{"compound": "brannerite-type MgV2O6", "system": "at 300 kelvin", "method": "r2SCAN", "phonon frequency below which 50% of the heat is carried [cm⁻¹]": 109, "phonon frequency below which 90% of the heat is carried [cm⁻¹]": 542}
{"compound": "Hf2AlSi2", "space_group": "Immm", "method": "r2SCAN", "remark": "metallic, and in good metals electrons carry most of the heat", "Wiedemann–Franz estimate of κ_e at T = 300 K [W/m·K]": 33, "bulk/shear modulus ratio": 1.68, "longitudinal acoustic velocity [km s⁻¹]": 5.49, "transverse sound velocity [km s⁻¹]": 3.16, "mean sound velocity v_m [km s⁻¹]": 3.51, "T_D [K]": 410, "minimum phonon thermal conductivity [W/m·K]": 1.0}
{"compound": "C16H10BrNO4", "space_group": "P-1", "method": "r2SCAN+rVV10 shifted to the HSE06 gap", "index of refraction at 24° to the a-axis for a wavelength of 589 nm": 1.60, "589 nm refractive index along an indicatrix axis inclined at 22° to b": 1.97, "refractive index at 589 nm at 45° to the c axis": 2.73}
{"compound": "modified spinel Mg2SiO4", "method": "r2SCAN", "Fröhlich α (electrons)": 1.72, "polaron binding energy E_pol (electron) [meV]": 161, "polaron effective mass m*_p (electron) [m₀]": 0.57, "mean LO phonon frequency ω_LO [meV]": 91}
{"compound": "triclinic Bi6FeNb3O18", "space_group": "P1", "method": "r2SCAN+U", "formation energy from the elements [eV per atom]": -2.07}
{"compound": "orthorhombic CuAlSeS", "space_group": "I212121", "method": "ensemble Monte Carlo (on r2SCAN's valleys corrected by HSE06)", "drift velocity of electrons in an electric field of 100 kV/cm [10⁷ cm/s]": 1.33}
{"compound": "monoclinic Hf2CoAs", "space_group": "P21/m", "method": "r2SCAN", "formation energy from the elements [eV per atom]": -0.76}
{"compound": "Cd8Zn2S2Te5Se3", "space_group": "C2", "method": "r2SCAN", "average electron effective mass [m₀]": 0.10}